Calculated properties

anatase HfO$_{2}$ was studied in DFT-r2SCAN, where its share of the positive part of the expansion at 300 K that modes with a negative Grüneisen parameter cancel, by r2SCAN equals 44 % and its mean linear thermal expansion at 300 K in the full quasi-harmonic approximation by r2SCAN equals 1.8 10⁻⁶/K. When HfO2 (phase not stated) is measured, the linear thermal expansion coefficient is 6.3 10⁻⁶/K.